DFT results

With HSE06, we obtain for monoclinic OsAg2NaCl8 in P2/m a computed energy gap of 0.0 eV.
With r²SCAN+rVV10, we obtain for tetragonal Ni5GeSe2 in I4/mmm an Im ε_inter at ħω = 0.5 eV of 47, an Im ε_inter at ħω = 0.75 eV of 24, an Im ε_inter at ħω = 1 eV of 32, an Im ε_inter at ħω = 1.25 eV of 37, an Im ε_inter at ħω = 1.5 eV of 33 and an Im ε_inter at ħω = 2 eV of 24.
With r2SCAN, we obtain for a dilute P solute in SrPtGe in P213 (remark: it replaces Ge) a dissolution energy at saturation of -0.02 eV and a misfit volume ΔV of -7.6 Å³ per solute atom.
Calculations on Sc3Ru4In in R-3m with r2SCAN yield a N(EF) of 0.74 per eV per atom.
Calculations on W in Im-3m (-1% uniaxial strain along [110]) with r2SCAN yield a density ρ of 19.21 g cm⁻³, an average nearest-neighbor distance of 2.732 Å, a minimum first-shell distance around W of 2.732 Å, a longest W bond length in the first coordination shell of 2.755 Å and a mean strain normal to the load axis of 0.274 %. In experiments on unstrained W (bcc, Im-3m), the density is 19.3 g/cm³ (wire).
With PET-MAD-S 1.6 (machine-learned potential), we obtain for Ta4B3P in R-3m (remark: without LO-TO splitting) a highest Γ-point phonon frequency of 662 1/cm.
With r²SCAN with HSE06 band edges, we obtain for a native Sn interstitial in NASICON-type RbSn2P3O12 (remark: further charges may be stable) a PL FWHM (300 K, electron capture, initial charge +4) of 0.81 eV.
With r2SCAN, we obtain for Y4Ir7Sn6 in Im-3m a plasma frequency of 2.44 eV, an rms electron group velocity at EF of 3.63 ×10⁵ m/s and a bulk resistivity × electron mean free path of 33.2 ×10⁻¹⁶ Ω m².